Q: What does SevenNet-l3i5 (machine-learned potential) give for InSnSb (P3m1)?
A: The elastic constant C44 is 16.12 GPa, the Poisson's ratio (Hill average) is 0.339, the longitudinal speed of sound in a polycrystal is 2.614 km/s, the transverse speed of sound in a polycrystal is 1.289 km/s and the elastic Debye temperature is 137.3 K.

Q: What does r2SCAN meta-GGA give for RaLaZnAmO5 (Fmmm)?
A: The energy above hull is 29 meV/atom, the cohesive energy is 5.46 eV/atom, the density is 9.09 g/cm³ and the formation energy with spin-orbit coupling is -2.881 eV/atom.

Q: What does r2SCAN+rVV10 give for Pd2Ir2S5 (Pbcn)?
A: The magnetic moment is 0.00 μB per atom.

Q: What does r2SCAN+rVV10 give for C4H6N2O4S (P-1)?
A: The electrons per atom (filled shells, C 2p) is 2.6, the band centre from the valence band top (filled shells, C 2p) is -5.06 eV, the electrons per atom (filled shells, H 1s) is 0.6, the band centre from the valence band top (filled shells, H 1s) is -6.38 eV, the electrons per atom (filled shells, O 2p) is 4.9 and the band centre from the valence band top (filled shells, O 2p) is -2.69 eV.

Task: estimate the r2SCAN meta-GGA result for Sc2NiP (Amm2).
Answer: density 4.47 g/cm³, energy above competing phases -15 meV/atom, cohesive energy 5.11 eV/atom and states at Fermi level 0.48 per eV per atom

Task: estimate the r2SCAN+rVV10 result for C11H16N2O2S (P-1).
Answer: field gradient Vzz (S) 4.14 ×10²¹ V/m², field gradient's asymmetry (S) 0.28, quadrupole coupling size (S) 6.94 MHz and highest NQR line (S) 3.52 MHz

Q: What does r2SCAN+rVV10 give for GaSn2Bi (R3m)?
A: The states at the Fermi level per eV per atom of its element (Ga 4s) is 0.061, the states at the Fermi level per eV per atom of its element (Ga 4p) is 0.30, the states at the Fermi level per eV per atom of its element (Sn 5s) is 0.068, the states at the Fermi level per eV per atom of its element (Sn 5p) is 0.35, the states at the Fermi level per eV per atom of its element (Bi 6s) is 0.039 and the states at the Fermi level per eV per atom of its element (Bi 6p) is 0.44.

Q: What does r2SCAN+rVV10 give for Ca2HfSe4 (Pbam)?
A: The field gradient Vzz (Ca) is 2.07 ×10²¹ V/m², the field gradient's asymmetry (Ca) is 0.67, the quadrupole coupling size (Ca) is 2.04 MHz, the highest NQR line (Ca) is 0.416 MHz, the field gradient Vzz (Hf) is -14.1 ×10²¹ V/m² and the field gradient's asymmetry (Hf) is 0.14.

Task: estimate the r2SCAN+rVV10 result for I4/mmm MoSi2(001) on Ia-3 Mg3P2(110).
Answer: shortest distance across 2.27 Å and interface dipole 0.926 eV

Q: What does r2SCAN+U give for PuTaO6 (C2/m)?
A: The energy above hull is 255 meV/atom and the density is 7.41 g/cm³.

Task: estimate the r2SCAN meta-GGA result for YNi3Ga2 (P6/mmm).
Answer: absorption of a small sphere in water (400 to 700 nm) 20 μm²/μm³ and absorption of a small sphere in water (700 to 1350 nm) 4.6 μm²/μm³

Task: estimate the r2SCAN+rVV10 with HSE06 band edges result for CuPd (110) on orthorhombic perovskite-structured CaTiO3 (001).
Answer: electron barrier 0.374 eV

Task: estimate the r2SCAN+rVV10 result for K2Ba4Zn5Sn29 (R3).
Answer: magnetic moment 0.00 μB per atom

Task: estimate the r2SCAN+rVV10 result for Ca2AgInTe4 (I-42m).
Answer: magnetic moment 0.00 μB per atom

Task: estimate the r2SCAN + SOC result for electrons in AgGa(SO4)2 (C2/m).
Answer: Seebeck coefficient at 300 K (doping 1e+18 per cm³) -401 μV/K, Seebeck coefficient at 300 K (doping 1e+19 per cm³) -210 μV/K and Seebeck coefficient at 300 K (doping 1e+20 per cm³) -67 μV/K

Q: What does r2SCAN meta-GGA give for Fe7Co (Immm)?
A: The mean Bader charge (Fe) is 0.04 e and the mean Bader charge (Co) is -0.27 e.